DFT results

- monoclinic aluminum thiophosphate (P21/c, no. 14): r²SCAN+rVV10 C11 20.2 GPa, C12 14.4 GPa, C13 17.5 GPa, C22 22.8 GPa, C23 13.4 GPa, C33 25.3 GPa
- hexagonal ErPdSn (P-62m, no. 189): r2SCAN C11 173 GPa, C12 68.3 GPa, C13 87.0 GPa, C33 134 GPa, C44 60.7 GPa
- orthorhombic Hf3AlN (Cmcm, no. 63): r2SCAN C11 300 GPa, C12 109 GPa, C13 104 GPa, C22 253 GPa, C23 99.6 GPa, C33 292 GPa
- SrCo(AsO4)(OH) (P212121): r²SCAN+U and HSE06 C44 37.2 GPa, C55 40.3 GPa, C66 50.4 GPa
- Sr6Bi2AsN (P21/c): r²SCAN+rVV10 C46 2.5 GPa
- P2Se7 (P-1): r²SCAN+rVV10 C45 -0.2 GPa, C46 -0.7 GPa, C56 -2.0 GPa
- rock-salt lead polonide: r²SCAN+rVV10 C11 117 GPa, C12 4.5 GPa, C44 13.6 GPa
- LaCrSb3 (Pbcm): r²SCAN+rVV10 C11 118 GPa, C12 35.9 GPa, C13 41.5 GPa, C22 117 GPa, C23 53.7 GPa, C33 104 GPa